When Cs3Ag2I [P4/mmm] is calculated with HSE06, the unit cell volume is 293.2 Å³, the number of atoms in the cell is 6 and the volume per atom is 48.87 Å³.

We ran PBEsol on Ga4AlSbAs4 [I-4m2] and found that its unit-cell volume is 476.2 Å³ and its number of formula units Z is 2.

When CoNi3Cu2 [Pmn21] is calculated with r²SCAN, the unit cell volume (12 atoms) is 130.7 Å³.

When LaYBr6 [P-6] is calculated with MACE-MPA-0 (machine-learned potential) (remark: doubtful: it relaxed to a cell whose proportions differ from the given one's by over 8%), the unit cell volume (8 atoms) is 266.5 Å³ and the volume per atom is 33.31 Å³.

We ran PBE+D3 on L12 Mn3Ir [Pm-3m] and found that its cell volume V (Z = 1) is 48.56 Å³ and its volume per atom is 12.14 Å³.

When Na2Ta4O11 [R-3c] is calculated with r2SCANh, the unit cell volume (hexagonal axes) is 1217 Å³, the number of atoms in the cell is 102 and the volume per atom is 11.93 Å³.

When RuNi2Cu2Al5 [Amm2] is calculated with SevenNet-l3i5 (machine-learned potential), the unit-cell volume is 255.8 Å³, the number of formula units Z is 2 and the volume per atom is 12.79 Å³.

We ran PBEsol on In6GaNAs6 [R3m] and found that its volume of the conventional unit cell (hexagonal axes, Z = 3) is 1084 Å³.

When Ti [Fm-3m] is calculated with WC, the unit-cell volume (4 atoms) is 66.58 Å³ and the volume per atom is 16.65 Å³.

When zinc-blende InSb is calculated with r2SCAN+rVV10, the volume of the unit cell is 278.0 Å³ and the number of atoms in the cell is 8.

We ran HSEsol on Cd2OTe [I-42d] and found that its volume of the unit cell is 367.4 Å³ and its number of formula units Z is 4.

When CaZnPN [P4/nmm] is calculated with LDA, the unit cell volume is 118.7 Å³ and the number of atoms in the cell is 8.